Computed values

1. orthorhombic Bi2SnPd8 in Immm, no. 71: r²SCAN electrons per atom (filled shells, Bi 6s) 1.7, band centre from the Fermi level (filled shells, Bi 6s) -11.41 eV, electrons per atom (filled shells, Bi 6p) 3.1, band centre from the Fermi level (filled shells, Bi 6p) -3.97 eV
2. TiPdPtGa in F-43m: r²SCAN electrons per atom (filled shells, Ga 4s) 1.2, band centre from the Fermi level (filled shells, Ga 4s) -7.56 eV, electrons per atom (filled shells, Ga 4p) 2.5, band centre from the Fermi level (filled shells, Ga 4p) -3.97 eV
3. monoclinic Ga2CaI8 in C2/m, no. 12: r²SCAN+rVV10 electrons per atom (filled shells, Ga 4s) 1.1, band centre from the valence band top (filled shells, Ga 4s) -6.73 eV, electrons per atom (filled shells, Ga 4p) 1.8, electrons per atom (filled shells, I 5p) 5.3, band centre from the valence band top (filled shells, I 5p) -1.30 eV
4. LiBa2B5O10 in P21/m: r²SCAN electrons per atom (filled shells, Ba 5p) 5.9, band centre from the valence band top (filled shells, Ba 5p) -10.24 eV, electrons per atom (filled shells, B 2p) 1.1, band centre from the valence band top (filled shells, B 2p) -4.92 eV, electrons per atom (filled shells, O 2p) 5.0, band centre from the valence band top (filled shells, O 2p) -2.73 eV
5. monoclinic CmIBr2 in C2/m, no. 12: r²SCAN+rVV10 electrons per atom (filled shells, Cm 6d) 1.8, electrons per atom (filled shells, Cm 5f) 7.1, band centre from the valence band top (filled shells, Cm 5f) -2.17 eV, electrons per atom (filled shells, I 5p) 5.2, band centre from the valence band top (filled shells, I 5p) -0.92 eV, electrons per atom (filled shells, Br 4p) 5.3
6. tetragonal MnBa2F6 in I4/mmm, no. 139: r²SCAN+U electrons per atom (filled shells, Ba 5p) 5.9, band centre from the valence band top (filled shells, Ba 5p) -11.69 eV, electrons per atom (filled shells, Mn 3d) 5.2, band centre from the valence band top (filled shells, Mn 3d) -1.96 eV, electrons per atom (filled shells, F 2p) 5.8, band centre from the valence band top (filled shells, F 2p) -4.26 eV
7. triclinic C12H12ClFN2O3 in P-1, no. 2: r²SCAN+rVV10 electrons per atom (filled shells, C 2p) 2.6, band centre from the valence band top (filled shells, C 2p) -5.39 eV, electrons per atom (filled shells, H 1s) 0.7, band centre from the valence band top (filled shells, H 1s) -5.82 eV, electrons per atom (filled shells, O 2p) 4.5, band centre from the valence band top (filled shells, O 2p) -4.28 eV
8. tetragonal PdRhNb2 in P4/mmm, no. 123: r²SCAN electrons per atom (filled shells, Nb 4d) 4.2, band centre from the Fermi level (filled shells, Nb 4d) -2.36 eV, electrons per atom (filled shells, Rh 4d) 8.1, band centre from the Fermi level (filled shells, Rh 4d) -3.13 eV, electrons per atom (filled shells, Pd 4d) 9.2, band centre from the Fermi level (filled shells, Pd 4d) -3.72 eV
9. trigonal Be2CaP2 in P-3m1, no. 164: r²SCAN electrons per atom (filled shells, P 3p) 4.1, band centre from the valence band top (filled shells, P 3p) -3.08 eV
10. rhombohedral Ag2Pd3Mg2 in R-3m, no. 166: r²SCAN electrons per atom (filled shells, Pd 4d) 9.6, band centre from the Fermi level (filled shells, Pd 4d) -2.75 eV, electrons per atom (filled shells, Ag 4d) 9.9, band centre from the Fermi level (filled shells, Ag 4d) -4.62 eV
11. tetragonal Pd3Mg5 in I4/mcm, no. 140: r²SCAN electrons per atom (filled shells, Pd 4d) 9.7, band centre from the Fermi level (filled shells, Pd 4d) -3.11 eV
12. cubic TlMgGd2 in Fm-3m, no. 225: r²SCAN electrons per atom (filled shells, Gd 5d) 2.3, band centre from the Fermi level (filled shells, Gd 5d) -1.46 eV, electrons per atom (filled shells, Gd 4f) 7.0, band centre from the Fermi level (filled shells, Gd 4f) -5.71 eV, electrons per atom (filled shells, Tl 6s) 1.4, band centre from the Fermi level (filled shells, Tl 6s) -6.91 eV